First-principles data

KNa₄Cu₃Cl₁₂ [Im3̄] by r²SCAN -> highest NQR line (Cl) 17.2 MHz
Zr₂NiPt₉ [P4/mmm] by r²SCAN -> highest NQR line (Ni) 1.85 MHz